First-principles data

## W<sub>4</sub>Fe (I4/m, tetragonal)
r2SCAN+rVV10 results
electronic DOS in a window of about ±0.2 eV centered on the Fermi energy: 0.536 states/eV per atom
spin polarization near E<sub>F</sub>: 25.31 %
largest local spin magnetic moment μ<sub>spin</sub>: 2.539 Bohr magnetons

## Rh5Co (P-3m1), -0.5% biaxial strain in the (0001) plane
rVV10 results
electronic DOS in a window of about ±0.2 eV centered on the Fermi energy: 1.410 states/eV per atom
spin polarization near E<sub>F</sub>: -7.68 %
largest local spin magnetic moment μ<sub>spin</sub>: 1.786 Bohr magnetons
orbital moment m<sub>orb</sub> of the most strongly magnetic element: 0.107 Bohr magnetons
strain-induced change in total energy: 1.149 meV atom⁻¹
mean in-plane normal stress in the tension-positive convention: -2.689 GPa

## ScHfN (P-6m2), at 10 GPa
WC results
electronic DOS in a window of about ±0.2 eV centered on the Fermi energy: 0.365 states/eV per atom

## LaPtNiSi (R3m, rhombohedral)
PBEsol results
electronic DOS in a window of about ±0.2 eV centered on the Fermi energy: 0.496 states/eV per atom
average v<sub>F</sub>: 5.424 10⁵ m/s
Voigt–Reuss–Hill shear modulus: 31.42 GPa
polycrystalline Young's modulus (Hill): 86.42 GPa
C<sub>11</sub>: 193.6 GPa
C<sub>12</sub>: 91.38 GPa

## RhCo2Ni2Al5 (P4/mmm), (101) surface, 5.6 Å film
HSE06 results
electronic DOS in a window of about ±0.2 eV centered on the Fermi energy: 0.268 states/eV per atom
spin polarization near E<sub>F</sub>: 11.89 %
largest local spin magnetic moment μ<sub>spin</sub>: 1.848 Bohr magnetons

## Hf<sub>4</sub>C<sub>3</sub>O (R-3m, rhombohedral), with the lattice vectors of Ti<sub>4</sub>C<sub>3</sub>O
HSE06 results
electronic DOS in a window of about ±0.2 eV centered on the Fermi energy: 0.179 states/eV per atom